Calculated properties

tetragonal SrPbMo₂O₈ (#82)
functional: HSE06+BSE
binding energy E_bind of the lowest momentum-direct exciton: 1.064 eV
photon energy of the first optically allowed exciton resonance: 3.582 eV
index of refraction at 589 nm (excitons included): 2.301

monoclinic AlGaNb₂O₈ (#8), +1% uniaxial deformation along [001], cell otherwise fixed
functional: G0W0+BSE
binding energy E_bind of the lowest momentum-direct exciton: 1.063 eV
photon energy of the first optically allowed exciton resonance: 4.958 eV
index of refraction at 589 nm (excitons included): 2.070